Computed values

Sc₆BeSbP (P6̄) by DFT (r2SCAN) => unit-cell volume 185.0 Å³, number of formula units Z 1
SnGe3Si (Imm2) by DFT (LDA) => cell volume V 481.2 Å³, number of atoms in the cell 20
In5Ga3P3Sb5 (Pm) by PET-OMAD-S (machine-learned potential) => unit cell volume 458.1 Å³, number of formula units Z 1
CuCrS₂ (R3m) by SevenNet-l3i5 (machine-learned potential) => cell volume V (hexagonal axes) 197.4 Å³, number of formula units Z 3
CdSe (P6₃mc) by DFT (r2SCAN) => conventional cell volume 230.5 Å³, number of atoms in the cell 8, volume per atom 28.81 Å³
Mn₂IrB₂ (Cmmm) by DFT (r2SCAN) => volume of the conventional unit cell (10 atoms) 100.7 Å³
Zn₅SSe₄ (R3m) by DFT (r2SCAN) => cell volume V (hexagonal axes) 662.5 Å³, number of formula units Z 3
CsGaH₂ (Cmcm) by DFT (r2SCAN) => cell volume (Z = 4) 360.5 Å³
ordered In₀.₂Ga₀.₈N (Cmc2₁) by hybrid DFT (HSE06) => cell volume 483.6 Å³, number of atoms in the cell 40, volume per atom 12.09 Å³
cubic perovskite SrZrO₃ by SevenNet-l3i5 (machine-learned potential) => volume of the unit cell (5 atoms) 73.95 Å³
VF2 (Pnma) by DFT (r2SCAN) => volume of the unit cell 151.8 Å³, number of atoms in the cell 12
YNiC₂ (Amm2) by DFT (r2SCAN) => unit cell volume 97.01 Å³, number of formula units Z 2
AgSiF₆ (P1̄) by vdW-DF-cx => volume of the unit cell 95.01 Å³, number of formula units Z 1
CoOsP₆ (C2/m) by DFT-PBE => conventional cell volume 496.6 Å³, number of formula units Z 4
La6Ge2BiSe3 (C2/m) by r2SCAN+rVV10 => volume of the conventional unit cell 734.4 Å³, number of atoms in the cell 24
Y3N2 (P-3m1) by optB88-vdW => unit cell volume 91.69 Å³, number of atoms in the cell 5
MoSSe (P3m1) by PBE+D3(BJ) => unit-cell volume 221.4 Å³, number of atoms in the cell 12, volume per atom 18.45 Å³
CsMnI₃ (P6₃/mmc) by DFT-PBE => cell volume (Z = 2) 422.7 Å³
La2Ag15In2 (R-3m) by DFT (r2SCAN) => volume of the conventional unit cell (hexagonal axes) 1156 Å³, number of atoms in the cell 57
HfTi₂ZrO₈ (Pmmm) by SevenNet-l3i5 (machine-learned potential) => conventional cell volume 142.3 Å³, number of formula units Z 1, volume per atom 11.86 Å³
CsTi₃SnBi₃ (R3̄m) by r2SCAN+rVV10 => volume of the conventional unit cell (hexagonal axes, 48 atoms) 1342 Å³, volume per atom 27.95 Å³
Be₃₅TcO₃₆ (Cm) by DFT (r2SCAN) => unit cell volume (Z = 2) 1014 Å³
Rh₃Sn₂Ge (Cmcm) by DFT (r2SCAN) => unit cell volume (24 atoms) 425.0 Å³
Sc₃Bi₂Se (Immm) by AM05 => unit cell volume (12 atoms) 292.0 Å³
CsNSe (Amm2) by DFT (r2SCAN) => unit cell volume (6 atoms) 169.8 Å³, volume per atom 28.30 Å³
La₂Y₂Si₃ (P6̄m2) by DFT (r2SCAN) => cell volume (7 atoms) 221.8 Å³
ordered Cd₀.₅Zn₀.₅O (P3m1) by PET-OMat-S (machine-learned potential) => cell volume 58.50 Å³, number of atoms in the cell 4
AcRu₂Ge₂ (P4/nmm) by DFT (r2SCAN) => volume of the unit cell (Z = 2) 194.6 Å³
B2 YRh by DFT-PBEsol => volume of the unit cell (Z = 1) 38.84 Å³
Pt₂TeS₃ (P3̄m1) by r2SCAN+D3(BJ) => unit cell volume 250.4 Å³, number of formula units Z 2
Co3Fe9O16 (P2) by r2SCAN+U => unit cell volume 297.9 Å³, number of atoms in the cell 28, volume per atom 10.64 Å³
TaIrNi₄ (F4̄3m) by hybrid DFT (HSE06) => volume of the unit cell 284.7 Å³, number of formula units Z 4, volume per atom 11.86 Å³